Simulation summary

- HfNi2Si2 [I4/mmm], Ga substituting for Ni, 1 in 10: MACE-MPA-0 (machine-learned potential) ΔE_sub 1.7 eV
- Al12CaSi4O27 [P-3, No. 147], at 600 K: r2SCAN third-order anharmonic force in classically sampled thermal configurations as a percent of the harmonic force 15, four-phonon share of heat-carrying phonon scattering in per cent 10, percentage contribution of tunneling to thermal conductivity 33
- CuMnVS4 [Imma]: r2SCAN F_vib(50 K) 42 meV atom⁻¹, F_vib(100 K) 39 meV atom⁻¹, F_vib(200 K) 26 meV atom⁻¹, F_vib(298 K) 3 meV atom⁻¹, F_vib(600 K) -108 meV atom⁻¹, F_vib(1000 K) -315 meV atom⁻¹
- AuCuAgI2Br2 [C2, No. 5], 1 + 1 superlattice: WC ΔH_f -0.2 eV atom⁻¹
- ordered Ga0.75Al0.25Sb [Cm, No. 8]: PBEsol lowest q = 0 optical phonon frequency ν_opt (minus sign if imaginary) 36.44 cm^-1
- SrSnSb2O8 [C2/m]: G0W0+BSE lowest direct exciton binding energy 0.709 eV, lowest optically allowed excitonic transition energy 3.286 eV, 589 nm refractive index with excitonic contributions included 1.922
- Sr2Rh4Sn3Sb [P-4m2]: r2SCAN 5s-projected electron count per Sb site in the occupied bands 1.6, DOS-weighted average of E − E_F over occupied Sb 5s states -10.06 eV, 5p-projected electron count per Sb site in the occupied bands 3.5, DOS-weighted average of E − E_F over occupied Sb 5p states -3.64 eV
- InSb31O48 [P1, No. 1]: r2SCANh density ρ 5.68 g cm⁻³
- Ba2IrZnO6 [Fm-3m]: WC net magnetization 0.2 μB/atom
- PdSeO3, substitutional H impurity at the O site (HO) (3-fold site) in a sheet, 1 in 18: HSE06 (remark: doubtful: it relaxed to a cell whose proportions differ from the given one's by over 8%) E_vac − E_VBM 5.8 eV
- AlRuCrHf [F-43m, No. 216]: r2SCAN+SOC net magnetization 0.7 μB/atom
- NiIr2Ca2 [Immm, No. 71], (100) surface, 8.7 Å film: PBEsol work function Φ 3.3 eV
- Sr2Ag3RuO6 [C2/m]: r2SCAN band gap pressure coefficient -9.4 meV/GPa, calculated ∂E_g/∂(ln V) 0.82 eV, calculated hydrostatic deformation potential of the lowest direct gap (dE/d ln V) 0.82 eV, slope of ln(magnetic moment) vs. ln(volume) 0.17, bulk modulus 87.0 GPa
- Fe2La2O3S2 [I4/mmm, No. 139]: r2SCAN centroid of the La-projected phonon DOS 135 cm^-1, centroid of the Fe-projected phonon DOS 156 cm^-1, centroid of the O-projected phonon DOS 372 cm^-1, centroid of the S-projected phonon DOS 206 cm^-1
- Tb3WB7 [Cmcm]: r2SCAN + spin-orbit coupling (remark: The undoped crystal's own electrons and holes change the coefficient by 10 μV/K or more up to 10²¹ per cm³ at 300 K, up to 10²¹ at 600 K and up to 10²¹ at 900 K, and the second set's often at heavier doping and lower temperature too. Those values, of which some even have their sign reversed, hang on the overlap, and on giving electrons and holes the same relaxation time. r2SCAN can close a real gap. In the DFT code and without spin-orbit coupling, HSE06 gives these bands no gap) Seebeck tensor component S_aa at 300 K without doping -18 μV K⁻¹, Seebeck tensor component S_aa at 600 K without doping -4 μV K⁻¹, Seebeck tensor component S_aa at 900 K without doping -4 μV K⁻¹, thermopower S (undoped, b direction, 300 K) 3 μV K⁻¹, thermopower S (undoped, b direction, 600 K) 7 μV K⁻¹, thermopower S (undoped, b direction, 900 K) 1 μV K⁻¹
- Ca2CoNi3As4 [P-4m2]: r2SCAN shear modulus of elasticity 47.9 GPa, Young's modulus E 125 GPa, lateral contraction ratio ν 0.30, density ρ 6.30 g cm⁻³, bulk modulus 107 GPa, universal elastic anisotropy (A_U) 0.08
- MoSi2 [Pnma, No. 62]: r2SCAN Si–Si nearest-neighbor distance 2.42 Å, Mo–Si nearest-neighbor distance 2.52 Å
- SrSeO4 [I41/a, No. 88]: r2SCAN stiffness coefficient c16 -18.4 GPa
- Mg2Sr2Sb3 [C2/m, No. 12], at 600 K: r2SCAN+rVV10 50% quantile of the κ_L-weighted phonon frequency distribution 44 cm^-1, 90% quantile of the κ_L-weighted phonon frequency distribution 90 cm^-1
- V5Ge3 [P63/mcm, No. 193], +1% uniaxial strain along [1-100]: r2SCAN (remark: doubtful) a 7.310 Å, cell length c 4.942 Å, density ρ 6.912 g cm⁻³, average distance from each atom to its closest neighbor 2.480 Å, min. Ge–1NN distance 2.479 Å, d_max from Ge to its first coordination shell 2.962 Å; vs experimental value: unstrained V5Ge3 (D8_8 type, P63/mcm): a = 7.262, c = 4.953 Å (hot-pressed specimen with 38 at-% Ge, X-ray diffraction)
- In4AuCo [P4/mmm, No. 123]: r2SCAN volume per atom 21 Å^3/atom
- PbSrSe2 [P4/mmm, No. 123], (110) surface, 15.4 Å film: BLYP surface electron affinity (EA) 2.8 eV
- InPdHf [P-62m, No. 189]: r2SCAN absorption cross section per unit volume of a small sphere in water from 400 to 700 nm 13 μm²/μm³, absorption cross section per unit volume of a small sphere in water from 700 to 1350 nm 3.6 μm²/μm³
- Al5Ni2TaTi2 [P4/mbm, No. 127]: r2SCAN CIELAB lightness L* 78, CIE 1976 a* coordinate 0.00, yellowness (b*) 10, chroma (C*_ab) 10
- BaMgO2 [Cmcm], O vacancy, site 4a at 0 0 0, in the growth that favours it most: r2SCAN with HSE06 band edges (remark: further charges may be stable) midgap formation energy 0.01 eV
- C14H13N3O3 [Cc, No. 9]: r2SCAN+rVV10 ⟨V_Bader⟩(C) 9.5 Å³, ⟨V_Bader⟩(H) 5.6 Å³, ⟨V_Bader⟩(O) 15.9 Å³, ⟨V_Bader⟩(N) 14.1 Å³
- InNbO4 [Pnc2], -1.2% biaxial strain in the (001) plane: r2SCAN low-frequency dielectric constant 18
- Ga2Ni2Ba [I4/mmm, No. 139], (100) surface, 8.3 Å film: r2SCAN surface energy γ 0.9 J m⁻²
- a-Al0.6La0.4O1.5/Ge interface: r2SCAN with hybrid band edges (remark: a learned potential made the glass; this method failed its lab check) electron tunneling barrier 2.874 eV, hole tunneling barrier 2.834 eV
- F interstitial at the Y3Si5(0001)/Si(111) interface, 1.3×10¹⁴ per cm²: HSE06 (remark: an idealized interface; the same calculation in r2SCAN failed its lab check) n-type Schottky barrier Φ_Bn 0.18 eV, hole Schottky barrier height 0.97 eV
- ScCl [R-3m, No. 166]: r2SCAN+rVV10 absolute value of eQV_zz/h at the chlorine nucleus 1.43 MHz, highest NQR transition frequency for Cl 0.713 MHz
- ScNiZn [Cmcm], (001) surface, no spin: r2SCAN work function Φ 4.1 eV